cubic Al$_4$P$_3$N in P-43m | WC | volume of the unit cell (Z = 1): 139.2 Å³